Calculated properties

r²SCAN+rVV10 gives BaGeO₃(001) with a ScNi₂(111) overlayer a minimum interfacial distance of 2.06 Å and an interfacial dipole energy of 2.31 eV.
r²SCAN+rVV10 predicts that Ta₂O₅(110) with a Nb(110) overlayer, lattice match 3 has a minimum interfacial distance of 2.10 Å and an interfacial dipole energy of 1.39 eV.
r²SCAN+rVV10 gives TaSi₂(0001) with an YB₁₂(111) overlayer a minimum interfacial distance of 2.06 Å.
r²SCAN+rVV10 gives FeSi(110) with a Sn(110) overlayer a minimum interfacial distance of 2.55 Å and an interfacial dipole energy of -0.684 eV.